DFT results

formula; theory; result
MoS2 containing 10^19.5 Nb atoms/cm³, grown at 700 °C and anion richness 0.7 (0 = anion-poor, 1 = anion-rich); VASP (PBEsol); "log10 of the hole concentration in cm⁻³ 19.04; dopant supersaturation -0.584 eV"
WS2 containing 10^18.15 Nb atoms/cm³, grown at 575 °C and anion richness 0.7 (0 = anion-poor, 1 = anion-rich); our DFT code (r2SCAN); "log10 of the hole concentration in cm⁻³ 17.66; acceptor energy level 0.110 eV; log₁₀ of the solubility C_sol in cm⁻³ 20.39; dopant supersaturation -0.845 eV"
SnS:Na (10% SnSe, [Na] = 10^20.05 cm⁻³, growth temperature 300 °C, anion share 0.85); VASP (PBEsol with hybrid band edges); "log10 of the hole concentration in cm⁻³ 20.05; log10 of the compensating charge density in cm⁻³ 15.59; log₁₀ of the solubility C_sol in cm⁻³ 19.60; dopant supersaturation 0.132 eV"
SnSe containing 10^18.68 Li atoms/cm³, grown at 340 °C and anion richness 1 (0 = anion-poor, 1 = anion-rich); our DFT code (r2SCAN); "log10 of the hole concentration in cm⁻³ 19.54; dopant supersaturation -0.148 eV"
(Ga, Sb)-codoped Ge (N_Ga = 10^19.8 cm⁻³, N_Sb = 10^18.4 cm⁻³, T_growth = 850 °C); VASP (PBEsol); "log10 of the hole concentration in cm⁻³ 19.78; log10 of the compensating charge density in cm⁻³ 18.33"
GaAs containing 10^17.08 Ge atoms/cm³, grown at 800 °C and anion richness 0 (0 = anion-poor, 1 = anion-rich); VASP (PBEsol); "log10 of the hole concentration in cm⁻³ 17.45; log10 of the compensating charge density in cm⁻³ 12.92; log₁₀ of the solubility C_sol in cm⁻³ 20.31; dopant supersaturation -1.04 eV"
4H-SiC crystal grown at 2100 °C (anion share 0.8) with Al incorporated at 10^20.25 cm⁻³; VASP (PBEsol with hybrid band edges); "log10 of the hole concentration in cm⁻³ 17.75; acceptor energy level 0.354 eV; log10 of the compensating charge density in cm⁻³ 18.26; dopant supersaturation 0.0338 eV"
SnS, doped with 10^18.7 cm⁻³ Li, grown at 300 °C with anion share 0.9; our DFT code (r2SCAN); "log10 of the hole concentration in cm⁻³ 19.38; acceptor energy level 0.00141 eV; log₁₀ of the solubility C_sol in cm⁻³ 20.11; dopant supersaturation -0.289 eV"
AlSb containing 10^18.35 Zn atoms/cm³, grown at 600 °C and anion richness 0.55 (0 = anion-poor, 1 = anion-rich); our DFT code (r2SCAN); "log10 of the hole concentration in cm⁻³ 18.25; acceptor energy level 0.0334 eV; dopant supersaturation -0.695 eV"
GaAs, doped with 10^20 cm⁻³ Zn, grown at 600 °C with anion share 0.5 and 10^−1 bar of hydrogen, annealed at 450 °C; VASP (PBEsol); "log10 of the hole concentration in cm⁻³ 20.00; acceptor energy level 0.0212 eV; log10 of the compensating charge density in cm⁻³ 13.22; dopant supersaturation -0.195 eV"
CuI:Li (35% CuBr, [Li] = 10^17.5 cm⁻³, growth temperature 300 °C, anion share 1); VASP (PBEsol with hybrid band edges); "log10 of the hole concentration in cm⁻³ 18.79; acceptor energy level 0.181 eV; log10 of the compensating charge density in cm⁻³ 18.11"
WSe2 containing 10^20.6 Ta atoms/cm³, grown at 1000 °C and anion richness 0.75 (0 = anion-poor, 1 = anion-rich); our DFT code (r2SCAN); "log10 of the hole concentration in cm⁻³ 20.60; acceptor energy level 0.0911 eV; dopant supersaturation -0.216 eV"